Q: What does r2SCAN give for Ba3In4Sn7 (space group No. 12)?
A: The Bader partial charge averaged over Ba sites is 1.24 e, the Bader partial charge averaged over In sites is -0.14 e and the Bader partial charge averaged over Sn sites is -0.45 e.

Q: What does r2SCAN give for MgAg12Al6 (space group No. 148)?
A: The Bader partial charge averaged over Mg sites is 1.58 e, the Bader partial charge averaged over Ag sites is -0.57 e and the Bader partial charge averaged over Al sites is 0.87 e.